C4Cl4S3 (space group #2), P = 2 GPa by HSE06+D3 -> distance from chlorine to the furthest atom in its first coordination sphere 2.030 Å, ΔV/V -15.59 %
GeCl2Br2 (space group #15), P = 4.5 GPa by HSE06+D3 -> distance from chlorine to the furthest atom in its first coordination sphere 2.110 Å, ΔV/V -29.62 %